HSE06 run on Sr2MnSb2 in No. 62, (010)-oriented surface, Sr2MnSb2-terminated, with SrSb beneath, from the bulk band edges finished: surface IP = 4.2 eV
r²SCAN run on thorium orthogermanate in No. 141, (100)-oriented surface, O-terminated, with ThGeO2 beneath, from the bulk band edges finished: surface IP = 7.6 eV
r2SCAN+rVV10 run on AgMg2GaSe4 in No. 121, (001)-oriented surface, terminated by half a layer of Mg, with 2 Se beneath, from the bulk band edges finished: surface IP = 7.0 eV
HSE06 run on Mg3BN3 in P63/mmc, (11-20) surface, ending in Mg3BN3 over Mg3BN3, from the bulk band edges finished: surface IP = 4.8 eV
r2SCAN+U+rVV10 run on Li2V4O11 in No. 12, (110)-oriented surface finished: surface IP = 8.2 eV
HSE06 run on barium digermanide in No. 62, (101)-oriented surface, Ge-terminated, with BaGe3 beneath, from the bulk band edges finished: surface IP = 3.9 eV
r²SCAN run on InAlAsSb in Pmn21, (110) surface, 15.0 Å film finished: surface IP = 5.1 eV
HISS+SOC run on BaSrSi in Pnma, (100) surface, 4.2 Å film finished: surface IP = 2.3 eV
LDA run on LiFeCl4 in No. 82, (100)-oriented surface, 11.1 Å film finished: surface IP = 7.3 eV
r²SCAN run on K3ZnH5 in I4/mcm, (110) surface, ending in half a plane of K2H2 over K, from the bulk band edges finished: surface IP = 4.3 eV
r²SCAN run on gamma-copper(II) molybdate in No. 2, (010)-oriented surface, O-terminated, with MoO, Cu, O, O and O beneath, from the bulk band edges finished: surface IP = 7.1 eV
HSE06 run on rubidium metavanadate in No. 57, (010)-oriented surface, O-terminated, with Rb beneath, from the bulk band edges finished: surface IP = 7.5 eV
r²SCAN run on Ti2Mn2CoIrSi2 in No. 115, (101)-oriented surface, terminated by 2 Ti, with CoIr beneath, from the bulk band edges finished: surface IP = 3.2 eV
r²SCAN run on MgHgZnP2 in I41/acd, (112) surface finished: surface IP = 4.4 eV
HSE06 run on Hg2Zn3Se2Te3 in No. 160, (11-20)-oriented surface, 8.6 Å film finished: surface IP = 5.8 eV
HISS run on Al3B2As5 in No. 44, (100)-oriented surface, 7.4 Å film finished: surface IP = 5.9 eV